Calculated properties

Q: What does HSE06 hybrid DFT give for Pb$_2$SnS$_2$Te (P-3m1)?
A: The conventional cell volume is 169.7 Å³, the number of atoms in the cell is 6 and the volume per atom is 28.29 Å³.